MgAlF5·2H2O (Imma, orthorhombic) by DFT (r2SCAN) → Froehlich coupling parameter of the electron polaron 3.24, Eb (electron polaron) 248 meV, polaronic electron mass 1.1 m₀, mean polar LO phonon energy 73 meV
BaOHBr (Pnma, orthorhombic) by DFT (r2SCAN) → Froehlich coupling parameter of the electron polaron 3.25, Eb (electron polaron) 89 meV, polaronic electron mass 0.78 m₀, hole Fröhlich parameter αh 6.45, mean polar LO phonon energy 26 meV
In2ZnO4 (Pnma, orthorhombic) by DFT (r2SCAN) → Froehlich coupling parameter of the electron polaron 1.18, Eb (electron polaron) 66 meV, polaronic electron mass 0.29 m₀, hole Fröhlich parameter αh 3.31, binding energy E_pol of a hole polaron 194 meV, polaron effective mass mp* (holes) 3.9 m₀
ordered Hg0.25Cd0.75S (Pmn21, orthorhombic) by r²SCAN+rVV10 and r²SCAN → Froehlich coupling parameter of the electron polaron 0.547, Eb (electron polaron) 17 meV, polaronic electron mass 0.14 m₀, hole Fröhlich parameter αh 1.37, binding energy E_pol of a hole polaron 43 meV, polaron effective mass mp* (holes) 1.2 m₀
SnSrLi2S4 (I-42m, tetragonal) by DFT (r2SCAN) → Froehlich coupling parameter of the electron polaron 1.91, Eb (electron polaron) 69 meV, polaronic electron mass 1.0 m₀, hole Fröhlich parameter αh 2.23, binding energy E_pol of a hole polaron 81 meV, polaron effective mass mp* (holes) 1.4 m₀
VErO4 (I41/a, tetragonal) by DFT (r2SCAN) → Froehlich coupling parameter of the electron polaron 3.85, Eb (electron polaron) 259 meV, polaronic electron mass 7.4 m₀, hole Fröhlich parameter αh 3.93, binding energy E_pol of a hole polaron 265 meV, polaron effective mass mp* (holes) 9.5 m₀
1:2 ordered perovskite Nb2MgBa3O9 by DFT (r2SCAN) → Froehlich coupling parameter of the electron polaron 2.69, Eb (electron polaron) 196 meV, polaronic electron mass 1.6 m₀, hole Fröhlich parameter αh 3.83, binding energy E_pol of a hole polaron 285 meV, polaron effective mass mp* (holes) 4.9 m₀
ZnBa2P2 (Ibam, orthorhombic) by r²SCAN+rVV10 and r²SCAN → Froehlich coupling parameter of the electron polaron 1.06, Eb (electron polaron) 32 meV, polaronic electron mass 0.56 m₀
YCu2InO4 (P-3m1) by DFT (r2SCAN) → Froehlich coupling parameter of the electron polaron 1.12, Eb (electron polaron) 65 meV, polaronic electron mass 0.64 m₀, hole Fröhlich parameter αh 3.08, binding energy E_pol of a hole polaron 184 meV
CaSn(SO4)3 (R3c) by DFT (r2SCAN) → Froehlich coupling parameter of the electron polaron 3.07, Eb (electron polaron) 166 meV, polaronic electron mass 0.88 m₀, hole Fröhlich parameter αh 13.2, mean polar LO phonon energy 52 meV